MS-B86bl run on Fe2ErSi2 [I4/mmm, no. 139], under biaxial strain of +2% in the (001) plane, other dimensions fixed (remark: doubtful) finished: total magnetic moment per atom = 0.28 μ_B/atom
DFT-r2SCAN run on Nb6GaSn [Pm-3] finished: volume per atom = 17.9 Å³ per atom
r²SCAN+rVV10 run on La2SbTe [P4/mmm, no. 123] finished: lanthanum 5d occupation number per atom = 2.1, lanthanum 4f occupation number per atom = 0.2, barycentre of the filled part of the La 4f band referenced to the Fermi energy = -1.99 eV, antimony 5s occupation number per atom = 1.5, barycentre of the filled part of the Sb 5s band referenced to the Fermi energy = -9.23 eV, antimony 5p occupation number per atom = 3.7
DFT-r2SCAN run on NiTiScSi2 [C2/m, no. 12] finished: d_NN(Ni–Si) = 2.24 Å, d_NN(Ti–Si) = 2.64 Å, d_NN(Sc–Si) = 2.67 Å
DFT-r2SCAN run on Ga6IrBa [P4/mmm, no. 123], neutral vacant gallium site (next to 5 Ga), simulation box of 32 atoms finished: mean outward displacement of first-shell atoms from the defect site = 0.053 Å, greatest distance moved by any host atom = 0.084 Å
r²SCAN+D3(BJ) run on V3NbTe8 [R-3m, no. 166], nanosheet, 1L finished: cleavage energy = 0.41 J m⁻²
DFT-r2SCAN run on Be2Zr2Mg(001) slab [P4/mbm, no. 127] finished: surface energy σ = 1.84 J m⁻²
r²SCAN+U run on double perovskite FeMn2SbO6, T/K = 600 finished: median heat-carrier MFP = 5.6 nm, median group velocity v_g of the heat carriers = 3.1 km s⁻¹, median relaxation time of heat-carrying phonons = 2.0 ps
DFT-r2SCAN run on AlCu2YSr2O7 [Ima2, no. 46], T/K = 600 finished: median velocity of phonons carrying heat along the worst-conducting direction = 2.8 km s⁻¹, median lifetime of phonons carrying heat along the worst-conducting direction = 5.5 ps
r²SCAN+rVV10 with HSE06 band edges run on Zn4CdTe4Se [Imm2, no. 44], vacant selenium site finished: transition level (2+/0) above E_v = 0.46 eV, transition level (2+/0) below E_c = 1.57 eV, acceptor level (0/1-) above E_v = 1.63 eV, acceptor level (0/1-) below E_c = 0.40 eV, double acceptor level (1-/2-) above E_v = 1.65 eV, double acceptor level (1-/2-) below E_c = 0.38 eV
DFT-r2SCAN run on Li4HfS4 [C2/m] finished: hull distance = 42 meV atom⁻¹, cohesive energy (E_coh) = 4.34 eV/atom, density ρ = 3.24 g/cm^3, heat of formation with spin-orbit effects included = -1.620 eV/atom
MACE-MPA-0 (machine-learned potential) run on Sc2Pt2Pd2ZnCd [P-4m2], 1 + 1 superlattice finished: volume per atom = 16.8 Å³ per atom
r²SCAN+rVV10 run on Ba6Rb2Sb5HO [I4/mcm, no. 140], T/K = 300 finished: lattice contribution to the thermal conductivity = 0.90 W/(m·K), κ_lat without phonon-isotope scattering = 0.90 W/(m·K), κ_L at 100 nm grain size = 0.72 W/(m·K), lattice component of thermal diffusivity = 0.83 mm²/s, constant-volume heat capacity = 1.08 MJ/(m³ K), heat-capacity-weighted anharmonic linewidth (% of frequency) = 2.7
PBEsol on HSE06 bands + spin-orbit coupling run on ordered Mg0.5Cd0.5S [R3m, no. 160], under biaxial strain of +0.75% in the (0001) plane finished: directionally averaged electron mobility at 300 K = 281.0 cm²/(V s), average in-plane electron mobility at 300 K (strain plane) = 287.9 cm²/(V s), out-of-plane component of the electron mobility μ_n under in-plane strain (300 K) = 267.0 cm²/(V s), μ_p at 300 K (isotropic average) = 19.15 cm²/(V s), average hole mobility in the strained plane at 300 K = 25.64 cm²/(V s), μ_p normal to the strained plane at 300 K = 6.151 cm²/(V s)
DFT-r2SCAN run on Mo3YLiO8 [P3m1, no. 156], oxygen-site sulfur (next to 1 Li), 1-in-24 replacement finished: calculated widest DOS gap near the Fermi level E_F = 1.579 eV, calculated energy separation between the highest filled and lowest empty states = 1.579 eV
DFT-r2SCAN run on Ru4CaGe6 [I-42m, no. 121] finished: real dielectric function ε_1(633 nm) = 12, ε_2 at 633 nm = 13
DFT-HSE06 run on PuKCsF6 [P-31c, no. 163] finished: calculated minimum direct band gap = 4.00 eV
DFT-r2SCAN run on SnBa [I41/amd, no. 141] finished: ρλ along the worst axis = 595 ×10⁻¹⁶ Ω m²
DFT-r2SCAN run on GaBeCuSe3(010) slab [Cm, no. 8] finished: surface energy σ = 0.41 J m⁻²
r²SCAN with HSE06 band edges run on parawollastonite (calcium metasilicate), vacant oxygen site, Wyckoff position 4e (0.24, 0.63, 0.01), at the chemical potential limit most favorable to the defect finished: E_f(q = +2, E_F = E_VBM) = -5.58 eV, E_f(q = +1, E_F = E_VBM) = -1.59 eV, E_f(q = 0, E_F = E_VBM) = 1.29 eV, E_f(q = -1, E_F = E_VBM) = 7.79 eV, E_f(q = -2, E_F = E_VBM) = 14.99 eV
CHGNet 0.3.0+D3(BJ) (machine-learned potential) run on Y2Ge2O7 [C2/m], +2% biaxial strain in the (001) plane finished: strain-induced change in total energy = 4.645 meV atom⁻¹, average in-plane normal stress (+ tensile, − compressive) = 2.574 GPa
r²SCAN with HSE06 band edges run on Tb3CuSnS7 [P63], N on S's site, site 2b at 1/3 2/3 0.81 (remark: further charges may be stable) finished: zero-phonon transition energy for electron capture by the q = 0 defect = 1.77 eV, relaxation energy for electron capture in charge state 0 = 0.44 eV, average phonon energy ⟨ħω⟩ for electron trapping at a defect of charge 0 = 23 meV, lower bound on the HR factor for electron capture at charge 0 = 18.9, classical electron capture barrier for charge state 0 = 1.02 eV, free-to-bound emission peak (radiative electron capture, initial q = 0) = 1.34 eV
DFT-r2SCAN run on InPt2F8 [C2/m, no. 12], under biaxial strain of +2% in the (010) plane finished: calculated energy band gap = 0.00 eV
r²SCAN+rVV10 run on WBa3N3 [P63/m, no. 176] finished: volume per atom = 24.1 Å³ per atom